Formula  Symmetry  Theory  Remark  E_f [eV atom⁻¹]
tetragonal AgCuAl₂Te₄ (silver copper aluminum telluride)  I4̄  DFT (r2SCAN)  -  -0.42
tetragonal Mg-Pd-Au compound MgPdAu₆  I4/mmm  hybrid DFT (HSE06)  doubtful: it includes the strain energy of another functional's geometry  -0.28